First-principles data

Crystal & Space group & System & Method & Remark & ε(2+/+) − E$_v$ [eV] & E$_c$ − ε(2+/+) [eV] \\
\hline
Cs$_3$Pr$_2$PmS$_6$ & C2/m, No. 12 & praseodymium antisite on the cesium site ($\mathrm{Pr_{Cs}}$), site 2a at 0 0 0 & r2SCAN+rVV10 with HSE06 band edges & further charges may be stable; 4f levels left out & 2.45 & 0.55 \\